Computed values

We ran r2SCAN on tetragonal Cr2CoB2 (P4/mbm, no. 127) and found that its convex hull distance ΔE_hull is 25 meV atom⁻¹, its E_coh per atom is 5.13 eV atom⁻¹, its D(EF) is 0.47 per eV per atom, its γ_band is 5.55 mJ/(mol K²) and its theoretical density is 6.84 g cm⁻³.
When tetragonal HfTiNb2Ge2 (I4mm, no. 107) is calculated with PBEsol+DMFT, the coefficient of the T-linear term in the electronic heat capacity is 8.358 mJ/(mol K²).
We ran PBEsol on Ga3PAs2 (Imm2) and found that its lowest optical phonon frequency at Γ (imaginary shown as negative) is 78.67 cm^-1, its direction-averaged CLTE at room temperature is 5.757 ppm/K, its Grüneisen γ(300 K) is 0.739, its heat capacity at constant pressure (300 K) is 137.28 J/(mol K) and its 298.15 K entropy is 184.80 J/(mol K).
We ran a learned potential, harmonic, at constant volume, without any electrons' part, on a structure that the potential relaxed and DFT didn't on orthorhombic Cs6Rb3Al3H4F14 (Immm, no. 71) and found that its constant-volume heat capacity CV at 298 K (MLIP, harmonic approximation) is 597 J/(mol K).
When monoclinic AgSe (C2/m, no. 12) is calculated with r2SCAN, the convex hull distance ΔE_hull is 36 meV atom⁻¹, the E_coh per atom is 2.77 eV atom⁻¹, the D(EF) is 0.32 per eV per atom, the γ_band is 1.50 mJ/(mol K²) and the theoretical density is 7.05 g cm⁻³.
We ran r2SCAN+rVV10 on amorphous WO3/Ga2O3-doped ZnO (15.1 mol% WO3 and 8.1 mol% Ga2O3) (remark: a learned potential made the glass) and found that its S_vib at room temperature is 2.74 k_B per atom and its ZPE is 63.6 meV atom⁻¹.
We ran PBEsol+DMFT at 600 K with a fixed double counting on rhombohedral Hf2TiNi9 (R-3m, no. 166) (double counting: fixed, bands: pbesol, kelvin: 600) and found that its relative DMFT spectral weight of the magnetic ions at the poorer gap edge (taken as 0 for no gap or a gap set by a wide band) is 0.00 % and its electronic heat capacity coefficient by DMFT is 12 mJ/(mol K²).
When trigonal Ba3Te2S (P-3m1, no. 164) is calculated with r2SCAN+rVV10, the CV,m at 50 K is 84.0 J/(mol K), the CV,m at 100 K is 126.0 J/(mol K), the CV,m at 200 K is 142.8 J/(mol K), the CV,m at 298 K is 146.4 J/(mol K), the CV,m at 600 K is 148.8 J/(mol K) and the CV,m at 1000 K is 149.4 J/(mol K).
When orthorhombic La2B3C2 (Cmmm, no. 65) is calculated with r2SCAN, the convex hull distance ΔE_hull is 45 meV atom⁻¹, the E_coh per atom is 6.43 eV atom⁻¹, the D(EF) is 0.35 per eV per atom, the γ_band is 5.74 mJ/(mol K²) and the theoretical density is 5.63 g cm⁻³.
We ran PBEsol+DMFT on hexagonal Sc2TiO (P63/mmc, no. 194) and found that its coefficient of the T-linear term in the electronic heat capacity is 9.500 mJ/(mol K²).
We ran PBEsol+DMFT on rhombohedral Hf2VS6 (R-3, no. 148) (at 2 GPa) and found that its coefficient of the T-linear term in the electronic heat capacity is 39.897 mJ/(mol K²).
We ran r2SCAN+rVV10 on monoclinic Nb2NiSe2S4 (C2/m, no. 12) and found that its convex hull distance ΔE_hull is 35 meV atom⁻¹, its E_coh per atom is 4.93 eV atom⁻¹, its D(EF) is 0.15 per eV per atom, its γ_band is 3.24 mJ/(mol K²) and its theoretical density is 4.94 g cm⁻³.
We ran harmonic phonons in HSE06 (as a correction to r2SCAN's) on TiReTcTe (P4/nmm) (element: Te) and found that its HSE06 ratio of the top to the bottom of the first phonon gap (1 if gapless) is 1, its HSE06 zero-point energy is 34.8 meV atom⁻¹, its phonon entropy at 298 K calculated with the HSE06 hybrid functional is 120.0 J/(mol K), its heat capacity at 298 K in the harmonic approximation (HSE06) is 92.8 J/(mol K), its mean vibration frequency ⟨ω⟩ of tellurium atoms at the HSE06 level is 167 cm^-1 and its ⟨F⟩_Te (HSE06) is 227 N/m.
We ran PBEsol+DMFT on a (100)-oriented tetragonal Ir2CoZn surface (I-4m2, no. 119) (7.4 Å film) and found that its coefficient of the T-linear term in the electronic heat capacity is 25.912 mJ/(mol K²).
We ran r2SCAN on rhombohedral ScMgPd4Sn2 (R-3m, no. 166) and found that its convex hull distance ΔE_hull is 11 meV atom⁻¹, its E_coh per atom is 4.35 eV atom⁻¹, its D(EF) is 0.42 per eV per atom, its γ_band is 7.92 mJ/(mol K²), its theoretical density is 8.87 g cm⁻³ and its ΔEf with SOC is -0.760 eV atom⁻¹.
We ran r2SCAN on orthorhombic BaRhSn4 (Cmcm, no. 63) and found that its convex hull distance ΔE_hull is 44 meV atom⁻¹, its E_coh per atom is 3.93 eV atom⁻¹, its D(EF) is 0.41 per eV per atom, its γ_band is 5.82 mJ/(mol K²), its theoretical density is 7.60 g cm⁻³ and its ΔEf with SOC is -0.506 eV atom⁻¹.
When orthorhombic Nb3PtN (Cmcm, no. 63) is calculated with r2SCAN, the convex hull distance ΔE_hull is 74 meV atom⁻¹, the E_coh per atom is 6.79 eV atom⁻¹, the D(EF) is 0.71 per eV per atom, the γ_band is 8.35 mJ/(mol K²), the theoretical density is 10.87 g cm⁻³ and the ΔEf with SOC is -0.843 eV atom⁻¹.
When orthorhombic ZrTi2O (Cmmm, no. 65) is calculated with PBEsol+DMFT, the coefficient of the T-linear term in the electronic heat capacity is 7.728 mJ/(mol K²).
When orthorhombic PdCuZn2 (Pmmn, no. 59) is calculated with r2SCAN, the convex hull distance ΔE_hull is 21 meV atom⁻¹, the E_coh per atom is 3.07 eV atom⁻¹, the D(EF) is 0.31 per eV per atom, the γ_band is 2.96 mJ/(mol K²) and the theoretical density is 9.40 g cm⁻³.
We ran r2SCAN+rVV10 on amorphous Si0.95Al0.05O0.07N1.27 (remark: a learned potential made the glass) and found that its S_vib at room temperature is 1.192 k_B per atom and its ZPE is 111 meV atom⁻¹.
When monoclinic Ba5Cu2 (C2/c, no. 15) is calculated with r2SCAN, the convex hull distance ΔE_hull is 63 meV atom⁻¹, the E_coh per atom is 2.53 eV atom⁻¹, the D(EF) is 0.97 per eV per atom, the γ_band is 16.03 mJ/(mol K²) and the theoretical density is 4.29 g cm⁻³.
When SrIn2As2 (P63/mmc) is calculated with r2SCAN+rVV10, harmonic, the highest phonon frequency from r2SCAN with van der Waals corrections is 218 cm^-1, the S_vib(298 K, r2SCAN+vdW) is 198.5 J/(mol K), the largest imaginary phonon frequency from dispersion-corrected r2SCAN (given as negative, 0 if none) is 0 cm^-1, the square root of the one-axis MSD of indium atoms at 0 K calculated with the r²SCAN functional is 0.0409 angstrom, the indium mean force constant ⟨F⟩ calculated with r2SCAN is 107 N/m and the one-dimensional root-mean-square displacement of indium at 298 K from dispersion-corrected r2SCAN is 0.1022 angstrom.
When WMo3Te2Se2S4 (P3m1) is calculated with r2SCAN+rVV10, the convex hull distance ΔE_hull is 58 meV atom⁻¹, the E_coh per atom is 4.78 eV atom⁻¹, the D(EF) is 0.06 per eV per atom, the γ_band is 1.7 mJ/(mol K²), the theoretical density is 6.87 g cm⁻³ and the ΔEf with SOC is -0.675 eV atom⁻¹.
When tetragonal CaAg2P4O12 (P4/nbm, no. 125) is calculated with r2SCAN, the vib. entropy (50 K) is 38 J/(mol K), the vib. entropy (100 K) is 112 J/(mol K), the vib. entropy (200 K) is 251 J/(mol K), the vib. entropy (298 K) is 365 J/(mol K), the vib. entropy (600 K) is 619 J/(mol K) and the vib. entropy (1000 K) is 840 J/(mol K).